Computed values

Formula; Space group; Method; Remark; Result
Sr2HgOsO6; Fm-3m, cubic; MACE-MPA-0 (machine-learned potential); -; cell volume (40 atoms) 596.6 Å³
Pt4GeSi3; Pm; LDA; -; "volume of the conventional unit cell 120.6 Å³; number of formula units Z 1"
PuPb; Cmmm, orthorhombic; GGA-PBEsol; -; volume of the unit cell (Z = 2) 105.8 Å³
Ruddlesden–Popper dipotassium nickel tetrafluoride; -; GGA-PBEsol; not the ground state; cell volume (Z = 2) 207.7 Å³
UCoSi2; Cmcm; r²SCAN; -; "cell volume (16 atoms) 256.8 Å³; volume per atom 16.05 Å³"
rhodium monosilicide; Pnma, orthorhombic; r²SCAN; -; "unit cell volume 109.2 Å³; number of atoms in the cell 8"
Janus SnSSe; -; optB88-vdW; -; "unit-cell volume (3 atoms) 76.47 Å³; volume per atom 25.49 Å³"
Ba2WS5; I4mm, tetragonal; r²SCAN; -; unit cell volume (Z = 2) 442.9 Å³
ordered Ta0.5Nb0.5Fe3; P4/mmm, tetragonal; GGA-PBEsol; -; unit cell volume (8 atoms) 95.18 Å³
rutile germanium(IV) oxide; -; GGA-PBE; -; "unit-cell volume (6 atoms) 58.52 Å³; volume per atom 9.754 Å³"
Li2SrGeS4; I-42m, tetragonal; r²SCAN; -; conventional cell volume (Z = 2) 336.6 Å³
HfIrSi; I41md, tetragonal; GGA-PBE; -; "unit cell volume 209.9 Å³; number of formula units Z 4"
Rb2ZrCl2Br4; C2/m; r²SCAN; -; "unit cell volume (18 atoms) 590.1 Å³; volume per atom 32.78 Å³"
Ca2Zn4AlSn3; C222, orthorhombic; SG4; -; "cell volume 431.8 Å³; number of formula units Z 2"
Sc2ZnGeN4; I-4; GGA-PBEsol; -; unit cell volume (Z = 2) 203.5 Å³
In2GaSb3; I-4m2, tetragonal; MACE-MPA-0 (machine-learned potential); -; "unit cell volume 407.0 Å³; number of atoms in the cell 12"
Na3N; Pm-3m; GGA-PBEsol; -; "volume of the unit cell 104.2 Å³; number of atoms in the cell 4; volume per atom 26.05 Å³"
BeCd2SeTe2; I-4m2; GGA-PBEsol; -; "cell volume V 334.0 Å³; number of formula units Z 2"
TaTe4I; P-1, triclinic; r2SCAN+rVV10; -; "unit cell volume 392.0 Å³; number of atoms in the cell 12"
HfTa2N4; Cmcm, orthorhombic; r²SCAN; -; "unit cell volume 310.2 Å³; number of atoms in the cell 28"
La3CS2; Fddd, orthorhombic; r²SCAN; -; "unit cell volume 2328 Å³; number of atoms in the cell 96"
BiAs3Se2Te4; R3m, rhombohedral; PBE+D3(BJ); -; "cell volume V (hexagonal axes, 30 atoms) 801.6 Å³; volume per atom 26.72 Å³"
dipotassium ditelluride; P63/mmc, hexagonal; PET-OMat-S (machine-learned potential); -; cell volume V (8 atoms) 343.3 Å³
Na3Ti2CoO6; C2/m; SevenNet-0 (machine-learned potential); -; "cell volume V 259.8 Å³; number of formula units Z 2; volume per atom 10.83 Å³"